Simulation summary

Task: estimate the DFT (r2SCAN) result for Ba2RhNbO6 (barium rhodium niobium oxide) in Fm-3m, no. 225.
Answer: splitting of the top two valence bands 0.00 eV

Task: estimate the DFT (r2SCAN) result for LaYS3 (lanthanum yttrium sulfide) in Pnma, no. 62.
Answer: splitting of the top two valence bands 0.00 eV

Q: What does DFT (r2SCAN) give for CuNbO3 (copper niobium oxide) in R-3c, no. 167?
A: The splitting of the top two valence bands is 0.01 eV.

Task: estimate the r2SCAN+rVV10 result for Rb6BaCl8 (rubidium barium chloride) in Fm-3m, no. 225.
Answer: splitting of the top two valence bands 0.00 eV